{"compound": "monoclinic CdZn3SeS2Te", "space_group": "Cm, no. 8", "method": "DFT-PBEsol", "calculated band gap [eV]": 0.30}
{"compound": "TiZrCN", "space_group": "P4mm", "method": "DFT-HSE06", "calculated band gap [eV]": 0.00}